Computed values

orthorhombic V2O3F [Cmcm] was studied in r2SCAN+U, where its Curie Weiss temperature equals -31 K. Experiment gives V2O3F (rutile, P42/mnm) a Curie-Weiss temperature of -70 K.
orthorhombic HfWCr [Imma] was studied in DFT (r2SCAN) (remark: The state that began with all its spins parallel has lost its moments, and lies 11 meV per spin above this order in r2SCAN, which is far less than parallel spins do in the model. So its spins don't follow the model, and none of these values can be relied on), where its Curie Weiss temperature equals -296 K.
Within r2SCAN+U, CaCo3V4O12 [P1] is found to have a Curie Weiss temperature of 11 K.
Within DFT (r2SCAN), tetragonal Mg2Co2Ge [P4/mbm] (remark: With all its spins parallel, the crystal lies 50 meV per spin above this order in r2SCAN, which is far more than in the model. So its spins don't follow the model, and none of these values can be relied on) is found to have a Curie Weiss temperature of 1010 K.
Within r2SCAN+U, triclinic NaCa3MgFeSi4O14 [P1] is found to have a Curie Weiss temperature of -1.1 K.
Within DFT (r2SCAN), tetragonal BaLaNiO4 [I4mm] is found to have a Curie Weiss temperature of 697 K.
Within DFT (r2SCAN), tetragonal BaLaMgRuO6 [I-4] is found to have a Curie Weiss temperature of -169 K.
Within DFT (r2SCAN), tetragonal LaCo4Ga8 [I4/mmm] is found to have a Curie Weiss temperature of 602 K.
monoclinic CaNiF4 [C2/c] was studied in r2SCAN+U, where its Curie Weiss temperature equals 2.6 K.
Within r2SCAN+U, CsRa2Cr2F11 [I4/mmm] is found to have a Curie Weiss temperature of -41 K.
NbVFe [Imma] was studied in DFT (r2SCAN), where its Curie Weiss temperature equals 310 K.
AgPdZr2F11 [C2/m] was studied in DFT (r2SCAN), where its Curie Weiss temperature equals -15 K.
CuFe2Cl6 [Cc] was studied in r2SCAN+U+rVV10, where its Curie Weiss temperature equals -61 K.
Within r2SCAN+U+rVV10, triclinic KCu2MoBr8 [P-1] is found to have a Curie Weiss temperature of -27 K.
monoclinic KMo3O6(PO4)2 [P2_1/m] was studied in r2SCAN+U, where its Curie Weiss temperature equals -2.2 K.
Within r2SCAN+U+rVV10, hexagonal CsNiI3 [P6_3/mmc] is found to have a Curie Weiss temperature of -63 K. Experiment gives it a Curie-Weiss temperature of -250 K (Curie-Weiss fit above 190 K, magnetic susceptibility).